compound  space group  theory  result
C12H11N5O  #4  r2SCAN+rVV10  V/N 10 Å3/atom
ZrTi4Ir5  #123  DFT-r2SCAN  shortest Ti–Ir bond length 2.61 Å; shortest Zr–Ir bond length 2.94 Å